CaTcCl6 (C2/m) by r2SCAN+rVV10 => Neel temperature 17 K, magnetic transition temperature from mean-field theory (MFT) 24 K, Curie-Weiss temperature θ$_{CW}$ -27 K, total magnon bandwidth W$_{mag}$ 4.7 meV, maximum spin-wave velocity 2.8 km/s, lowest magnon propagation speed 1.4 km/s
GdMoO5 (P21/c) by DFT (r2SCAN) => Neel temperature 1.0 K, magnetic transition temperature from mean-field theory (MFT) 3.6 K, Curie-Weiss temperature θ$_{CW}$ -3.6 K, total magnon bandwidth W$_{mag}$ 0.26 meV, maximum spin-wave velocity 0.11 km/s
trigonal palladium(II) metaarsenate (#162) by DFT (r2SCAN) => Neel temperature 140 K, magnetic transition temperature from mean-field theory (MFT) 194 K, Curie-Weiss temperature θ$_{CW}$ -194 K, total magnon bandwidth W$_{mag}$ 50 meV, maximum spin-wave velocity 36 km/s, lowest magnon propagation speed 26 km/s [experimental value: Néel temperature 150 K (approximate)]
monoclinic FeLi$_2$O$_8$S$_2$ by r2SCAN+U => Neel temperature 8.1 K, magnetic transition temperature from mean-field theory (MFT) 10 K, Curie-Weiss temperature θ$_{CW}$ -10 K, total magnon bandwidth W$_{mag}$ 1.4 meV, maximum spin-wave velocity 0.83 km/s, lowest magnon propagation speed 0.51 km/s
Ba2Gd2O5 (P4mm) by DFT (r2SCAN) => Neel temperature 3.2 K, magnetic transition temperature from mean-field theory (MFT) 7.3 K, Curie-Weiss temperature θ$_{CW}$ -6.8 K, total magnon bandwidth W$_{mag}$ 0.61 meV, maximum spin-wave velocity 0.042 km/s
KCu(CO3)F (Pmc21) by r2SCAN+U => Neel temperature 39 K, magnetic transition temperature from mean-field theory (MFT) 166 K, Curie-Weiss temperature θ$_{CW}$ -169 K, total magnon bandwidth W$_{mag}$ 86 meV, maximum spin-wave velocity 51 km/s, lowest magnon propagation speed 2.6 km/s
hexagonal AgNiSe$_2$ (silver nickel selenide) (#194) by DFT (r2SCAN) => Neel temperature 300 K, magnetic transition temperature from mean-field theory (MFT) 377 K, Curie-Weiss temperature θ$_{CW}$ 285 K, total magnon bandwidth W$_{mag}$ 324 meV, maximum spin-wave velocity 37 km/s
tetragonal GeSc$_2$SiTi$_2$ (#99) by DFT (r2SCAN) => Neel temperature 93 K, magnetic transition temperature from mean-field theory (MFT) 225 K, Curie-Weiss temperature θ$_{CW}$ 205 K, total magnon bandwidth W$_{mag}$ 618 meV
monoclinic Hg$_4$NiF$_{10}$ (mercury nickel fluoride) (#12) by r2SCAN+U => Neel temperature 5.3 K, magnetic transition temperature from mean-field theory (MFT) 12 K, Curie-Weiss temperature θ$_{CW}$ -11 K, total magnon bandwidth W$_{mag}$ 3.3 meV, maximum spin-wave velocity 1.5 km/s
tetragonal Sc-Ti-Cu compound Sc$_2$TiCu (#123) by DFT (r2SCAN) => Neel temperature 426 K, magnetic transition temperature from mean-field theory (MFT) 616 K, Curie-Weiss temperature θ$_{CW}$ -356 K, total magnon bandwidth W$_{mag}$ 182 meV
orthorhombic CoNbTe$_2$ (cobalt niobium telluride) (#64) by DFT (r2SCAN) => Neel temperature 111 K, magnetic transition temperature from mean-field theory (MFT) 344 K, Curie-Weiss temperature θ$_{CW}$ 209 K, total magnon bandwidth W$_{mag}$ 284 meV, maximum spin-wave velocity 23 km/s
monoclinic Tl$_3$In$_3$CrBr$_8$ (thallium indium chromium bromide) (#12) by r2SCAN+U+rVV10 => Neel temperature 0.96 K, magnetic transition temperature from mean-field theory (MFT) 2.0 K, Curie-Weiss temperature θ$_{CW}$ -0.85 K, total magnon bandwidth W$_{mag}$ 0.34 meV
orthorhombic TaFeSi (tantalum iron silicide) (#62) by DFT (r2SCAN) => Neel temperature 580 K, magnetic transition temperature from mean-field theory (MFT) 901 K, Curie-Weiss temperature θ$_{CW}$ 351 K, total magnon bandwidth W$_{mag}$ 360 meV, maximum spin-wave velocity 45 km/s
Na2InCrO4 (P2/m) by r2SCAN+U => Neel temperature 17 K, magnetic transition temperature from mean-field theory (MFT) 43 K, Curie-Weiss temperature θ$_{CW}$ 23 K, total magnon bandwidth W$_{mag}$ 14 meV, maximum spin-wave velocity 1.4 km/s, lowest magnon propagation speed 0.16 km/s
MoFeCa2O6 (C2/m) by r2SCAN+U => Neel temperature 16 K, magnetic transition temperature from mean-field theory (MFT) 25 K, Curie-Weiss temperature θ$_{CW}$ -69 K, total magnon bandwidth W$_{mag}$ 6.1 meV, maximum spin-wave velocity 4.2 km/s, lowest magnon propagation speed 1.8 km/s